DFT results

According to DFT (PBEsol), Ag2CdGeSe4 (Aem2) has a unit cell volume of 824.0 Å³, a number of formula units Z of 4 and a volume per atom of 25.75 Å³.

According to r2SCAN meta-GGA, InMn4Y (F-43m) has a unit cell volume of 440.4 Å³ and a number of formula units Z of 4.

According to MACE-MPA-0 (machine-learned potential), ScInGa2O6 (Cm) (remark: doubtful: it relaxed to a cell whose proportions differ from the given one's by over 8%) has a unit cell volume (20 atoms) of 248.4 Å³.

According to r2SCAN+rVV10, Au2InBSe4 (I222) has a unit cell volume of 369.1 Å³ and a number of atoms in the cell of 16.

According to r2SCAN+D3(BJ), ScBi4SbTe9 (Cm) has a unit cell volume of 1017 Å³ and a number of atoms in the cell of 30.

At the rev-vdW-DF2 level, Zn2GeTe3 (P3m1) shows a unit cell volume of 190.1 Å³ and a number of formula units Z of 1.

According to DFT (PBEsol), Ca6BiSiN2 (Fm-3m) has a unit cell volume of 880.1 Å³ and a number of atoms in the cell of 40.

According to DFT-LDA, HfN8Si5 (I-4) has a unit cell volume (Z = 2) of 287.1 Å³ and a volume per atom of 10.25 Å³.

At the DFT (PBEsol) level, Ni3Ru3TiW (P-4m2) shows a unit cell volume of 101.1 Å³ and a number of atoms in the cell of 8.

According to HSE06 hybrid DFT, CuHfMnRh (F-43m) has a unit cell volume (16 atoms) of 253.7 Å³.

At the PET-OMAD-S (machine-learned potential) level, AlAs3B4Sb2 (Imm2) shows a unit cell volume (20 atoms) of 338.5 Å³.

According to r2SCAN+rVV10, Cl6Cs5Tl (C2/m) has a unit cell volume (Z = 2) of 953.0 Å³ and a volume per atom of 39.71 Å³.